| Formula | Symmetry | Functional | E$_{f}$ [eV per atom] |
|---|---|---|---|
| TaWMoN3 | R3 | MACE-MPA-0 (machine-learned potential) | -0.53 |
| K2Mg(CO3)2 | R-3m | r2SCAN+D4 | -2.09 |